## CaCu2O20Si8 (space group P-42_1c, tetragonal)
r2SCAN meta-GGA results
energy above hull: 71 meV/atom
cohesive energy: 5.96 eV/atom
density: 2.99 g/cm³

## F10Sn3Zr (space group Cmcm, orthorhombic)
r2SCAN meta-GGA results
energy above hull: 68 meV/atom
cohesive energy: 4.66 eV/atom
density: 5.07 g/cm³
formation energy with spin-orbit coupling: -2.918 eV/atom

## Br2GeLa2 (space group R-3m, rhombohedral)
r2SCAN+rVV10 results
energy above hull: 0.0 meV/atom
cohesive energy: 4.83 eV/atom
density: 5.07 g/cm³

## C12H10Dy2O16 (space group P-1)
r2SCAN+rVV10 results
remark: 4f levels left out
energy above hull: 85 meV/atom
density: 3.12 g/cm³

## CuF6Rb2Sr (space group I4/mmm, tetragonal)
r2SCAN meta-GGA results
energy above hull: 68 meV/atom
cohesive energy: 4.23 eV/atom
density: 4.29 g/cm³

## C13H13F2NO5 (space group P-1, triclinic)
r2SCAN+rVV10 results
energy above hull: 336 meV/atom
cohesive energy: 4.83 eV/atom
density: 1.66 g/cm³

## Na4(SeO4)2·3H2O (space group Fdd2, orthorhombic)
r2SCAN meta-GGA results
energy above hull: 0.0 meV/atom
cohesive energy: 3.69 eV/atom
density: 2.81 g/cm³

## Rb3Ba2NpTe6 (space group C2/m)
r2SCAN+rVV10 results
energy above hull: 77 meV/atom
cohesive energy: 3.69 eV/atom
density: 4.99 g/cm³
formation energy with spin-orbit coupling: -1.455 eV/atom

## BaZnOTe (space group P63mc)
r2SCAN+rVV10 results
energy above hull: 48 meV/atom
cohesive energy: 4.16 eV/atom
density: 5.67 g/cm³
formation energy with spin-orbit coupling: -1.837 eV/atom

## Ag3AsMo3O13 (space group P-1, triclinic)
r2SCAN meta-GGA results
energy above hull: 0.0 meV/atom
cohesive energy: 4.81 eV/atom
density: 5.52 g/cm³

## Br6KSnTl2 (space group P2_1/c, monoclinic)
r2SCAN+rVV10 results
energy above hull: 69 meV/atom
cohesive energy: 2.86 eV/atom
density: 5.13 g/cm³
formation energy with spin-orbit coupling: -1.018 eV/atom

## YAG (Al5O12Y3)
r2SCAN meta-GGA results
energy above hull: 0.0 meV/atom
cohesive energy: 6.80 eV/atom
density: 4.55 g/cm³
observed: density 4.56 g/cm³ (298 K, Ce-activated)

## C16H16Se2 (space group P2_1/c, monoclinic)
r2SCAN+rVV10 results
energy above hull: 149 meV/atom
cohesive energy: 4.89 eV/atom
density: 1.91 g/cm³

## K3Pu3GeS8 (space group R-3m)
r2SCAN+rVV10 results
energy above hull: 90 meV/atom
cohesive energy: 4.44 eV/atom
density: 4.81 g/cm³
formation energy with spin-orbit coupling: -1.603 eV/atom

## Ca3Ge3O12Rh2 garnet
r2SCAN meta-GGA results
energy above hull: 0.0 meV/atom
cohesive energy: 5.29 eV/atom
density: 5.18 g/cm³

## BaI6Yb2 (space group P-31m, trigonal)
r2SCAN+rVV10 results
energy above hull: 58 meV/atom
cohesive energy: 3.52 eV/atom
density: 5.17 g/cm³
formation energy with spin-orbit coupling: -1.758 eV/atom

## Bi2Cu2O2TeSe (space group P4mm)
r2SCAN meta-GGA results
energy above hull: 24 meV/atom
cohesive energy: 3.51 eV/atom
density: 8.82 g/cm³
formation energy with spin-orbit coupling: -0.554 eV/atom

## CrCs3O4 (space group C2, monoclinic)
r2SCAN+U results
energy above hull: 33 meV/atom
density: 4.51 g/cm³

## GeHfHgO5 (space group C2/c, monoclinic)
r2SCAN meta-GGA results
energy above hull: 48 meV/atom
cohesive energy: 5.29 eV/atom
density: 7.73 g/cm³
formation energy with spin-orbit coupling: -2.169 eV/atom

## Co3O13P3Sr (space group P2_1/m, monoclinic)
r2SCAN+U results
energy above hull: 49 meV/atom
density: 3.96 g/cm³

## Ac2LiS5Y (space group Cmc2_1, orthorhombic)
r2SCAN meta-GGA results
energy above hull: 15 meV/atom
cohesive energy: 5.40 eV/atom
density: 5.47 g/cm³
formation energy with spin-orbit coupling: -2.335 eV/atom

## CuHgSe2Tl (space group P2/c, monoclinic)
r2SCAN+rVV10 results
energy above hull: 86 meV/atom
cohesive energy: 2.75 eV/atom
density: 7.92 g/cm³
formation energy with spin-orbit coupling: -0.196 eV/atom

## MnO8P2V (space group P1, triclinic)
r2SCAN+U results
energy above hull: 17 meV/atom
density: 3.36 g/cm³

## AgF6TlZr (space group P312, trigonal)
r2SCAN meta-GGA results
energy above hull: 59 meV/atom
cohesive energy: 4.69 eV/atom
density: 4.88 g/cm³
formation energy with spin-orbit coupling: -2.895 eV/atom

## AgBr6NaTi (space group P312, trigonal)
r2SCAN+rVV10 results
energy above hull: 42 meV/atom
cohesive energy: 3.21 eV/atom
density: 4.30 g/cm³

## Br6KTl5 (space group C2/m, monoclinic)
r2SCAN+rVV10 results
energy above hull: 28 meV/atom
cohesive energy: 2.90 eV/atom
density: 5.95 g/cm³
formation energy with spin-orbit coupling: -1.026 eV/atom

## CrO4V (space group C2/m, monoclinic)
r2SCAN+U results
energy above hull: 31 meV/atom
density: 4.08 g/cm³

## CH4EuNaO7P2 (space group P2_1/c, monoclinic)
r2SCAN+rVV10 results
energy above hull: 64 meV/atom
cohesive energy: 4.90 eV/atom
density: 3.67 g/cm³

## FLaPo (space group P6_3/mmc, hexagonal)
r2SCAN meta-GGA results
energy above hull: 12 meV/atom
cohesive energy: 5.19 eV/atom
density: 7.97 g/cm³
formation energy with spin-orbit coupling: -2.796 eV/atom

## As3Ca2Zn2 (space group C2/m, monoclinic)
r2SCAN meta-GGA results
energy above hull: 8 meV/atom
cohesive energy: 3.18 eV/atom
density: 4.76 g/cm³

## Br3HoSm (space group C2/m, monoclinic)
r2SCAN+rVV10 results
remark: 4f levels left out
energy above hull: 0.0 meV/atom
density: 6.16 g/cm³

## Dy2O5Re (space group I4/m, tetragonal)
r2SCAN meta-GGA results
remark: 4f levels left out
energy above hull: 10 meV/atom
density: 9.43 g/cm³
formation energy with spin-orbit coupling: -3.085 eV/atom